DFT results

formula; symmetry; functional; result
alpha-mercuric sulfide; -; r2SCAN+D4; "volume of the unit cell (6 atoms) 146.7 Å³; volume per atom 24.46 Å³"
tetragonal CoAgCu₆; #123; EAM (force field); unit cell volume (Z = 1) 101.0 Å³
cubic Zr₄Rh₇Ge₆; #229; DFT (r2SCAN); "unit-cell volume 542.0 Å³; number of atoms in the cell 34; volume per atom 15.94 Å³"
monoclinic PtInSi₂; #14; DFT (r2SCAN); "unit-cell volume 292.2 Å³; number of formula units Z 4"